First-principles data

compound & symmetry & theory & result \\
\hline
CaHfCl₆ & R-3 & hybrid DFT (HSE06) & unit cell volume (hexagonal axes, Z = 3) 670.2 Å³; volume per atom 27.93 Å³ \\
Cu(BF₄)F & P2₁/c & r2SCAN+U+rVV10 & volume of the unit cell (28 atoms) 330.4 Å³; volume per atom 11.80 Å³ \\
V₄InC₂As & P-6m2 & DFT (r2SCAN) & unit-cell volume (Z = 1) 100.5 Å³ \\
Li₂Ir & P-3m1 & DFT (r2SCAN) & unit cell volume (3 atoms) 43.44 Å³; volume per atom 14.48 Å³ \\
Mg3ZnO4 & I4/mmm & DFT (PBEsol) & cell volume V (16 atoms) 151.2 Å³ \\
AlSb & F-43m & DFT (PBEsol) & unit cell volume (Z = 4) 234.7 Å³ \\
Tl₂UO₆ & Pbcn & r2SCAN+rVV10 & cell volume (36 atoms) 511.2 Å³; volume per atom 14.20 Å³ \\
TiFePt₂ & I4/mmm & EAM (force field) & unit cell volume (8 atoms) 114.9 Å³ \\
In4NPAs2 & Cm & DFT (PBE) & volume of the conventional unit cell (Z = 4) 797.6 Å³ \\
Nb3TeI4Br3 & P3m1 & r2SCAN+rVV10 & cell volume (11 atoms) 332.2 Å³ \\
SrPdCd2 & Cmcm & DFT (r2SCAN) & volume of the unit cell 385.0 Å³; number of formula units Z 4; volume per atom 24.06 Å³ \\
VNi₂Zn & Fm-3m & DFT (r2SCAN) & unit cell volume (Z = 4) 187.4 Å³; volume per atom 11.71 Å³ \\
NbWS4 & Pm & PBE+D3(BJ) & unit cell volume (Z = 2) 213.8 Å³ \\
Ba2CoKN & P4/mmm & DFT-LDA & cell volume 121.8 Å³; number of atoms in the cell 5; volume per atom 24.36 Å³ \\
KMn2O4 & P21/m & DFT (PBE) & volume of the conventional unit cell (Z = 2) 181.9 Å³ \\
Co₇Ni₃ & C2/m & SevenNet-l3i5 (machine-learned potential) & unit cell volume 216.1 Å³; number of formula units Z 2; volume per atom 10.81 Å³ \\